{"compound": "hcp Au", "space_group": "P63/mmc", "method": "EAM (force field)", "conventional cell volume [Å³]": 34.06, "number of atoms in the cell": 2}
{"compound": "Mo3Cu", "space_group": "No. 71", "method": "MACE-MPA-0 (machine-learned potential)", "unit cell volume (Z = 2) [Å³]": 119.5}